[PBEsol] monoclinic Hf2ZrC3 (space group #12): unit cell volume = 148.6 Å³, number of atoms in the cell = 12, volume per atom = 12.38 Å³